According to r2SCAN+U, trigonal Ba3 Ir1 Ni1 O9 Ru1 (P-3m1) has a d_NN(Ru–O) of 1.90 angstrom, a d_NN(Ir–O) of 1.94 angstrom, a d_NN(Ni–O) of 2.07 angstrom and a d_NN(Ba–O) of 2.88 angstrom.
At the r2SCAN meta-GGA level, monoclinic In2 O5 Sr2 (C2/m) shows a stiffness coefficient c11 of 195 GPa, a stiffness coefficient c12 of 116 GPa, a stiffness coefficient c13 of 54.2 GPa, a stiffness coefficient c22 of 199 GPa, a stiffness coefficient c23 of 104 GPa and a stiffness coefficient c33 of 205 GPa.
According to r2SCAN meta-GGA, tetragonal Mg5 Pt3 (I4/mcm) has a 5d orbital population per Pt atom (occupied states) of 9.5 and a mean energy of the filled platinum 5d states measured from the Fermi level of -3.14 eV.
According to r2SCAN+U, TbCuB5O10 (Ibam) has a μ_Cu (excl. 4f moments) of 0.74 μ_B.